[r²SCAN+rVV10] K4LiIrSn9 (I4mm): total spin moment per formula unit = 0.00 μB
[DFT-r2SCAN] PtNiFeMo (I-4m2, #119): total spin moment per formula unit = 2.4 μB
[DFT-r2SCAN] Li6Ni13Si6O32 (C2/m) (remark: the magnetic order is undecided): total spin moment per formula unit = 18.00 μB
[DFT-r2SCAN] FeMnF₄ (Cmmm, #65) (remark: another spin order may be lower): total spin moment per formula unit = 1.00 μB
[DFT-PBE] MnTe₂ (Pa-3, #205) (remark: other calculations of this phase find no net moment): total spin moment per formula unit = 3.21 μB
[r²SCAN+rVV10] TiCd₁₄Se₁₆ (P-42₁m, #113): total spin moment per formula unit = 0.00 μB
[r²SCAN+rVV10] NaZn2InTe4 (I-42m): total spin moment per formula unit = 0.00 μB
[r²SCAN+D4] TiAs₂O₇ (C2, #5): total spin moment per formula unit = 0.00 μB
[DFT-r2SCAN] Zr2Ta3C4O (R-3m): total spin moment per formula unit = 0.00 μB
[DFT-PBEsol] γ-Ni₂SiO₄ (remark: other calculations of this phase find no net moment): total spin moment per formula unit = 4.00 μB
[DFT-r2SCAN] MnTa₃Ti₄ (Im-3m, #229): total spin moment per formula unit = 0.00 μB
[DFT-r2SCAN] MoGdO₄F (P2₁/c, #14): total spin moment per formula unit = 0.00 μB
[HSEsol] CuLiTe (F-43m, #216): total spin moment per formula unit = 0.00 μB
[r²SCAN+rVV10] SnHgSe₂ (R-3m, #166): total spin moment per formula unit = 0.00 μB
[DFT-r2SCAN] PdNaKAs₂ (Cmcm, #63): total spin moment per formula unit = 0.00 μB
[r²SCAN+rVV10] PbZr₃C (Pm-3m, #221): total spin moment per formula unit = 0.00 μB
[r²SCAN+rVV10] Bi₂AuSm (P4/nmm, #129) (remark: 4f moments left out): total spin moment per formula unit = 0.00 μB
[DFT-r2SCAN] AuNiB (Cmcm, #63): total spin moment per formula unit = 0.00 μB
[DFT-r2SCAN] CaNaSb (P4/nmm, #129): total spin moment per formula unit = 0.00 μB
[PBE+U] FeLiF₄ (I4₁/amd, #141) (remark: not the ground state): total spin moment per formula unit = 5.00 μB
[DFT-r2SCAN] Zn₃BeMg₂P₄ (P-3m1, #164): total spin moment per formula unit = 0.00 μB
[DFT-r2SCAN] PdMgNaH₆ (F-43m, #216): total spin moment per formula unit = 0.00 μB
[DFT-r2SCAN] CuPd₆Co₄Fe (Pmm2, #25) (remark: another spin order may be lower): total spin moment per formula unit = 13.43 μB
[DFT-r2SCAN] trigonal Cs₃Sb₂Br₉ (P-3m1, #164): total spin moment per formula unit = 0.00 μB